Formula  Symmetry  Method  Isochoric heat capacity (50 K) [J/(mol K)]  Isochoric heat capacity (100 K) [J/(mol K)]  Isochoric heat capacity (200 K) [J/(mol K)]  Isochoric heat capacity (298 K) [J/(mol K)]  Isochoric heat capacity (600 K) [J/(mol K)]  Isochoric heat capacity (1000 K) [J/(mol K)]
Ga4SnO7  Pmn2_1, #31  r²SCAN  48  108  182  226  275  290
Zn4BeS5  I-4m2  r²SCAN  48  112  189  218  241  246
LaAg3P2S8  C2/c, #15  r²SCAN  113  196  276  309  337  344
CaMg2F6  C2/m, #12  r²SCAN  27.0  80.1  153.0  185.4  213.3  220.5
SnV4S8  F-43m, #216  r²SCAN  49  144  250  286  315  321
PdGeTeS2  C2/m, #12  r2SCAN+rVV10  37.0  71.5  103.5  114.0  122.0  123.5
BaAu2GeS4  I222, #23  r2SCAN+rVV10  76.0  121.6  167.2  183.2  195.2  197.6
MgFeV(P2O7)2  P1, #1  r2SCAN+U  40  124  252  332  447  491
Sr3Fe2O5  Immm, #71  r2SCAN+U  38  110  185  215  240  246
gugiaite (Ca2BeSi2O7)  -  r²SCAN  20  70  146  196  262  284
BaSnS2  P2_1/c, #14  r2SCAN+rVV10  38.4  67.6  88.8  94.4  98.4  99.2
MgMnSbO6  P-31c  r2SCAN+U  18.0  56.7  126.9  166.5  207.0  217.8